Zn3TeO6 (R3) by r2SCAN (remark: signs depend on the cell's orientation) => piezoelectric stress coefficient e11 0.38 C/m2, piezoelectric stress coefficient e14 0.00 C/m2, piezoelectric stress coefficient e15 0.04 C/m2, piezoelectric stress coefficient e22 0.20 C/m2, piezoelectric stress coefficient e31 0.17 C/m2, piezoelectric stress coefficient e33 0.85 C/m2
tetrasodium uranyl tricarbonate (Na4UO2(CO3)3) (Cc, No. 9) by r2SCAN (remark: signs depend on the cell's orientation) => piezoelectric stress coefficient e31 -0.18 C/m2, piezoelectric stress coefficient e32 0.07 C/m2, piezoelectric stress coefficient e33 -0.04 C/m2, piezoelectric stress coefficient e35 -0.02 C/m2
Zn3BeTe4 (zinc beryllium telluride) (P-43m, No. 215) by r2SCAN+rVV10 and r2SCAN (remark: signs depend on the cell's orientation) => piezoelectric stress coefficient e14 -0.08 C/m2
BiMg2GaO6 (bismuth magnesium gallium oxide) (R3, No. 146) by r2SCAN (remark: signs depend on the cell's orientation) => piezoelectric stress coefficient e11 -0.01 C/m2, piezoelectric stress coefficient e14 0.02 C/m2, piezoelectric stress coefficient e15 -0.37 C/m2, piezoelectric stress coefficient e22 -0.21 C/m2, piezoelectric stress coefficient e31 0.16 C/m2, piezoelectric stress coefficient e33 0.04 C/m2
SrInAsO (P63mc) by r2SCAN (remark: signs depend on the cell's orientation) => piezoelectric stress coefficient e15 0.46 C/m2, piezoelectric stress coefficient e31 0.45 C/m2, piezoelectric stress coefficient e33 -0.13 C/m2
ordered CdGeAs0.5P1.5 (C2, No. 5) by r2SCAN (remark: signs depend on the cell's orientation) => piezoelectric stress coefficient e34 0.02 C/m2, piezoelectric stress coefficient e36 0.09 C/m2
BeGeAsP (Cc, No. 9) by r2SCAN (remark: signs depend on the cell's orientation) => piezoelectric stress coefficient e31 0.14 C/m2, piezoelectric stress coefficient e32 -0.13 C/m2, piezoelectric stress coefficient e33 0.00 C/m2, piezoelectric stress coefficient e35 -0.01 C/m2
GaPSe3S (P1, No. 1) by r2SCAN+rVV10 and r2SCAN (remark: signs depend on the cell's orientation) => piezoelectric stress coefficient e11 -0.06 C/m2, piezoelectric stress coefficient e12 -0.05 C/m2, piezoelectric stress coefficient e13 -0.03 C/m2, piezoelectric stress coefficient e14 -0.05 C/m2, piezoelectric stress coefficient e15 0.07 C/m2, piezoelectric stress coefficient e16 -0.02 C/m2